According to HSE06 hybrid DFT, Y2SbTe [P4/mmm] has a bulk modulus K of 66 GPa.